Ge (germanium)
functional: MS2
volume of the conventional unit cell (8 atoms): 182.7 Å³
volume per atom: 22.84 Å³

Lu3GaO6 (R-3, no. 148)
functional: PBEsol
volume of the conventional unit cell (hexagonal axes, Z = 6): 760.3 Å³

Mg2TeI2 (Ibam)
functional: r2SCAN
volume of the conventional unit cell (Z = 4): 738.0 Å³

marcasite-type ruthenium diantimonide (Pnnm, no. 58)
functional: PBE0
volume of the conventional unit cell: 126.0 Å³
number of formula units Z: 2

HfZrS2Se2 (P1)
functional: r2SCAN+rVV10
volume of the conventional unit cell: 144.0 Å³
number of formula units Z: 1
volume per atom: 24.00 Å³

GeSi2C2Sn (P3m1, no. 156)
functional: SevenNet-l3i5 (machine-learned potential)
volume of the conventional unit cell: 93.49 Å³
number of atoms in the cell: 6

ZnSnAs2 (zinc tin diarsenide) (R3m, no. 160)
functional: PBE
volume of the conventional unit cell (hexagonal axes): 314.4 Å³
number of atoms in the cell: 12
volume per atom: 26.20 Å³

γ-elemental gallium
functional: r2SCAN
volume of the conventional unit cell: 730.0 Å³
number of atoms in the cell: 40

Li2PdAl (F-43m)
functional: PET-OMat-S (machine-learned potential)
volume of the conventional unit cell (16 atoms): 226.7 Å³

Zr3Ga (Pm-3m, no. 221)
functional: r2SCAN
volume of the conventional unit cell: 81.92 Å³
number of formula units Z: 1

defect chalcopyrite magnesium gallium selenide
functional: r2SCAN+D3
volume of the conventional unit cell: 350.4 Å³
number of formula units Z: 2

HfGeO4 (hafnium germanate) (P-4m2, no. 115)
functional: r2SCAN
volume of the conventional unit cell: 62.79 Å³
number of formula units Z: 1

manganese(II) aluminate spinel (Fd-3m, no. 227)
functional: r2SCAN+U+rVV10
volume of the conventional unit cell: 549.9 Å³
number of formula units Z: 8

collinsite (Ca2MgH4P2O10)
functional: MACE-MPA-0 (machine-learned potential)
volume of the conventional unit cell (Z = 1): 193.7 Å³

LiCa2Ga (Fm-3m, no. 225)
functional: MACE-MPA-0 (machine-learned potential)
volume of the conventional unit cell: 418.5 Å³
number of formula units Z: 4
volume per atom: 26.16 Å³

In2Al2N3As (Pm, no. 6)
functional: r2SCAN+SOC
volume of the conventional unit cell: 122.5 Å³
number of formula units Z: 1